Computed values

| Formula | Symmetry | Method | Result |
|---|---|---|---|
| monoclinic ordered Sn0.5Ge0.5Pb2 | No. 8 | PBEsol | unit cell volume (12 atoms) 440.7 Å³ |
| Ti2WNbRu4 | P4/mmm | MACE-MPA-0 (machine-learned potential) | unit cell volume (Z = 1) 120.4 Å³; volume per atom 15.04 Å³ |
| In3Al2GaP3As3 | Cm | PBEsol | unit cell volume (Z = 2) 577.8 Å³ |
| orthorhombic gallium oxychloride | No. 29 | HSE06+D3 | unit cell volume (Z = 4) 235.1 Å³ |
| orthorhombic ZnCu2Ni6 | No. 69 | PET-OMat-S (machine-learned potential) | unit cell volume 403.6 Å³; number of formula units Z 4; volume per atom 11.21 Å³ |
| trigonal ZrScMg | No. 156 | PBEsol | unit cell volume (Z = 1) 68.53 Å³ |
| beta-Zn2BaAs2 | No. 139 | PBEsol | unit cell volume (Z = 2) 221.3 Å³ |
| rhombohedral Sn4Pb5Te10 | No. 166 | r2SCAN | unit cell volume (hexagonal axes, 57 atoms) 1926 Å³ |
| C6H6 | Pbca | r²SCAN+rVV10 | unit cell volume 442.6 Å³; number of atoms in the cell 48 |
| tetragonal CuPdSc2 | No. 123 | PET-OMAD-S (machine-learned potential) | unit cell volume (Z = 1) 67.80 Å³; volume per atom 16.95 Å³ |
| orthorhombic Nb4C3N | No. 65 | r2SCAN | unit cell volume 178.7 Å³; number of atoms in the cell 16 |
| tetragonal TeMoO6 | No. 127 | PBEsol | unit cell volume 208.2 Å³; number of formula units Z 2 |
| rhombohedral Al4AgCu3O8 | No. 166 | PBEsol | unit cell volume (hexagonal axes) 487.9 Å³; number of formula units Z 3 |
| orthorhombic Co2FeMn | No. 44 | PBEsol | unit cell volume 88.55 Å³; number of formula units Z 2 |
| monoclinic Be2Li3NaTe2S2 | No. 8 | HISS | unit cell volume 388.3 Å³; number of formula units Z 2; volume per atom 19.42 Å³ |
| Cu2CdSiSTe2Se | Cm | HSE06 | unit cell volume 392.3 Å³; number of formula units Z 2 |
| tetragonal RhTi5Sb2 | No. 140 | PET-MAD-S 1.6 (machine-learned potential) | unit cell volume (Z = 4) 570.0 Å³; volume per atom 17.81 Å³ |
| monoclinic WZrO5 | No. 9 | LDA | unit cell volume 331.4 Å³; number of atoms in the cell 28 |
| orthorhombic ordered Hf0.5Ti0.5O2 | No. 65 | PBE | unit cell volume (12 atoms) 140.1 Å³ |
| rhombohedral Cu3Rb2KAs2 | No. 166 | HISS | unit cell volume (hexagonal axes, 24 atoms) 655.3 Å³ |
| tetragonal Cu2As | No. 129 | PBEsol | unit cell volume 82.35 Å³; number of formula units Z 2 |
| monoclinic AgCuK4Sb2 | No. 12 | LDA | unit cell volume (Z = 2) 476.4 Å³ |
| TiAg | R-3m | PET-OMat-S (machine-learned potential) | unit cell volume (hexagonal axes) 103.7 Å³; number of formula units Z 3 |
| Au2AgZn | P4/mmm | r²SCAN+SOC | unit cell volume (Z = 1) 65.58 Å³ |
| MgNa6Cl8 Suzuki phase | - | r2SCAN | unit cell volume 1387 Å³; number of atoms in the cell 60 |
| monoclinic Ti8C3N2 | No. 12 | r²SCAN+D3(BJ)-ATM | unit cell volume (26 atoms) 309.8 Å³ |
| tetragonal RhWTi2 | No. 123 | r2SCAN | unit cell volume (Z = 1) 61.04 Å³ |
| orthorhombic IrNbTa2 | No. 40 | LDA | unit cell volume 261.3 Å³; number of formula units Z 4; volume per atom 16.33 Å³ |
| rhombohedral CuCo3MoTa | No. 160 | r²SCAN+rVV10 | unit cell volume (hexagonal axes) 228.5 Å³; number of formula units Z 3; volume per atom 12.69 Å³ |
| orthorhombic Mo5Ta3 | No. 69 | BEEF-vdW | unit cell volume (32 atoms) 533.8 Å³; volume per atom 16.68 Å³ |
| rhombohedral iron indium selenide | No. 160 | r²SCAN+rVV10 | unit cell volume (hexagonal axes) 546.4 Å³; number of atoms in the cell 21; volume per atom 26.02 Å³ |
| orthorhombic SnTi3N | No. 63 | PBEsol | unit cell volume (20 atoms) 292.4 Å³ |